{"formula": "BaMg2Sb2", "sg": "P-3m1", "xc": "a learned potential, quasi-harmonic to first order, on a structure that the potential relaxed and DFT didn't", "linear thermal expansion coefficient α_c at 300 K calculated with a machine learning interatomic potential [ppm/K]": 13.5}
{"formula": "Hf2NbZn", "sg": "Fm-3m", "xc": "a learned potential, quasi-harmonic to first order, on a structure that the potential relaxed and DFT didn't", "linear thermal expansion coefficient α_c at 300 K calculated with a machine learning interatomic potential [ppm/K]": 9.0}